At the r2SCAN level, EuHBr (P4/nmm, tetragonal) shows an electric field gradient (EFG) V$_{zz}$ at europium nuclei of 5.01 ×10²¹ V/m², an EFG asymmetry parameter η at the Eu site of 0.00, a magnitude of the Eu quadrupole coupling constant of 109 MHz, a highest Eu NQR frequency of 32.8 MHz, an electric field gradient (EFG) V$_{zz}$ at hydrogen nuclei of -0.016 ×10²¹ V/m² and an EFG asymmetry parameter η at the H site of 0.00.
According to r2SCAN shifted to the HSE06 gap + SOC, Ba$_3$Bi$_2$ (R-3c, rhombohedral) has a calculated absorption edge offset above E$_g$ of 0.14 eV, a photon energy at which the direct absorption coefficient reaches 10 μm⁻¹ of 1.52 eV, an absorption coefficient at 589 nm from direct transitions of 30 per μm and a theoretical maximum power conversion efficiency of a 0.5 μm thick solar cell from direct absorption of 23.2 %.
According to r2SCAN, Cu$_5$Sc$_3$In$_2$O$_{10}$ (C2/m, monoclinic) has a formation enthalpy of -2.07 eV/atom.
At the r2SCAN level, the (11-23) surface of Sr3BiO6 (R-3) (ending in O over 2 O) shows a work function φ of 4.36 eV.
According to r2SCAN, LuNi$_5$ (P6/mmm, hexagonal) has a C11 of 277 GPa, a C12 of 123 GPa, a C13 of 104 GPa, a C33 of 341 GPa and a C44 of 78.6 GPa.
According to r2SCAN+rVV10, Sr$_3$GeTe$_4$ (Pmn2$_1$, orthorhombic) has a mean on-site interatomic force constant (IFC) for Sr of 66 N/m, a mean on-site interatomic force constant (IFC) for Ge of 58 N/m and a mean on-site interatomic force constant (IFC) for Te of 69 N/m.
At the r2SCAN with HSE06 band edges level, Ti on Mg's site in geikielite (MgTiO3) (R-3) (remark: further charges may be stable) shows a number of singly occupied orbitals in the +2 charge state of 0.00, a number of singly occupied orbitals in the +1 charge state of 1, a number of singly occupied orbitals in the 0 charge state of 2 and a number of singly occupied orbitals in the -1 charge state of 3.
At the r2SCAN level, ZrCoNiIn (F-43m, cubic) shows a magnetic polarization J of 0.37 T and a Fermi-level spin polarization of 68 %.
According to r2SCAN+rVV10, Cs$_2$CaMgP$_2$ (P-4m2, tetragonal) has an electron effective mass of 0.43 m0.
According to HSE06, Ag$_{25}$Bi$_3$O$_{18}$ (P-3, trigonal) has a calculated lowest direct bandgap of 1.15 eV.
At the r2SCAN level, the (011) surface of LuZn$_2$ (Imma, orthorhombic) (terminated by Zn over Lu) shows a mean of the two principal surface stresses (tension positive) of 0.8 N/m.
At the PBE0 level, Ge on Al's site next to Li on Al's site in wurtzite AlN (P63mc) shows an E$_{bind}$ for (Ge$_{\mathrm{Al}}$–Li$_{\mathrm{Al}}$)$^{+}$ formed from Ge$_{\mathrm{Al}}^{+}$ + Li$_{\mathrm{Al}}^{0}$ (isolated defects minus complex) of 0.28 eV, an E$_{bind}$ for (Ge$_{\mathrm{Al}}$–Li$_{\mathrm{Al}}$)$^{0}$ formed from Ge$_{\mathrm{Al}}^{+}$ + Li$_{\mathrm{Al}}^{-}$ (isolated defects minus complex) of 0.73 eV and an E$_{bind}$ for (Ge$_{\mathrm{Al}}$–Li$_{\mathrm{Al}}$)$^{-}$ formed from Ge$_{\mathrm{Al}}^{+}$ + Li$_{\mathrm{Al}}^{2-}$ (isolated defects minus complex) of 1.19 eV.